Simulation summary

Q: What does r2SCAN+D3(BJ) give for monoclinic Au₂P₂SeS₃ (Cm)?
A: The average S nearest-neighbor distance is 2.113 Å and the average Se nearest-neighbor distance is 2.159 Å.

Task: estimate the DFT (r2SCAN) result for monoclinic Gd₂Y₂O₄TeF₂ (P2₁/c).
Answer: crystallographic density D_x 6.52 g/cm3, decomposition energy ΔE_d (compound minus competing phases) 14 meV/atom and cohesive energy (E_coh) 6.61 eV per atom

Q: What does DFT (r2SCAN) give for Ag2TaNbO6 (C2/m)?
A: The formation energy per atom is -2.2 eV per atom.

Q: What does DFT (r2SCAN) give for orthorhombic MgRh₂Ga₅ (Immm)?
A: The reflectance at a wavelength of 450 nm is 51 %, the reflectance at a wavelength of 550 nm is 55 %, the reflectance at a wavelength of 633 nm is 58 % and the reflectance at a wavelength of 650 nm is 58 %.

Q: What does DFT (r2SCAN) give for Eu2Si (Pnma)?
A: The logarithmic derivative of the magnetic moment with respect to volume is -0.01 and the K is 30.5 GPa.

Q: What does DFT-PBEsol give for Pd8AgGa2 (C2/m) (remark: without LO-TO splitting)?
A: The highest optical phonon frequency at Γ is 230 1/cm.

Q: What does r2SCAN + spin-orbit coupling give for CdBeTe2 (Pmn21)?
A: The Seebeck coefficient S (undoped, DOS scattering, 900 K) is -334 uV/K.

Q: What does DFT (r2SCAN) give for orthorhombic Ca₃SiO (Imma)?
A: The density of states effective mass for electrons is 0.32 mₑ, the 300 K effective density of conduction-band states N_C is 4.5e+18 per cm³, the energy of the next conduction band above the lowest one is 0.00 eV, the effective hole mass is 0.16 mₑ, the m*_DOS,h is 0.33 mₑ and the effective density of states at the valence band edge at 300 K is 4.7e+18 per cm³.